At the r2SCAN+SOC level, CuZnGe (space group No. 216) shows a unit-cell volume of 186.4 Å³ and a number of formula units Z of 4.
According to HSE06+D3, rhombohedral dibismuth tritelluride (space group No. 166) has a unit cell volume (hexagonal axes) of 516.8 Å³ and a number of formula units Z of 3.
According to DFT-PBEsol, Si2C (disilicon carbide) (space group No. 156) has a volume of the conventional unit cell of 151.5 Å³ and a number of formula units Z of 4.
At the DFT-PBEsol level, HfGe3Si4O16 (space group No. 1) shows a unit cell volume of 397.0 Å³ and a number of atoms in the cell of 24.